First-principles data

We ran r2SCAN meta-GGA on V2MoSn in Ama2, orthorhombic ((010) plane strained biaxially by +0.75%) and found that its longest distance from Sn to its first shell of neighbours is 2.841 Å and its strain normal to the (010) plane is -0.714 %. When Zr2Se3 in P-31c, trigonal is calculated with r2SCAN meta-GGA, the wavelength (dip in reflectance) is 580 nm and the reflectance (dip in reflectance) is 22 %.